r²SCAN with spin-orbit coupling in second variation predicts that rhombohedral RuTlF6 [R-3m, rhombohedral] has a K (r2SCAN) of -0.70 MJ/m³, a MCA energy per magnetic site at the r²SCAN level of -0.563 meV and an orbital moment m_L of the most magnetic atom calculated with r²SCAN of -0.030 μB.